Calculated properties

Task: estimate the DFT (r2SCAN) result for the (001) surface of K2NiF4-type Rb2MgF4 (I4/mmm) (ending in RbF over MgF2).
Answer: energy of filled surface states above the top of the valence band 0.13 eV and scalar surface stress ½ Tr f (positive if tensile) 0.4 N/m